Simulation summary

r2SCAN predicts that AlCaLa3Si5 [Amm2] (species: Si) has an energy given off on taking up solid Si of 0.53 eV per Si atom and a mass that the first step takes up as Si of 2.2 %.